Formula & Space group & Theory & Result \\
\hline
Fe4Co intermetallic & C2/m, monoclinic & DFT-r2SCAN & interband ε2 (3 eV) 16; interband ε2 (5 eV) 6.0 \\
lanthanum platinum arsenide LaPt2As2 & I4/mmm, tetragonal & DFT-r2SCAN & interband ε2 (3 eV) 10; interband ε2 (5 eV) 8.8 \\
Sc4RhCu2In intermetallic & R-3m, rhombohedral & DFT-r2SCAN & interband ε2 (3 eV) 11; interband ε2 (5 eV) 11 \\
calcium silver nitride Ca7Ag3N2 & Cmmm, orthorhombic & DFT-r2SCAN & interband ε2 (0.5 eV) 48; interband ε2 (0.75 eV) 22; interband ε2 (1 eV) 6.1; interband ε2 (1.25 eV) 3.4; interband ε2 (1.5 eV) 3.1; interband ε2 (2 eV) 5.5 \\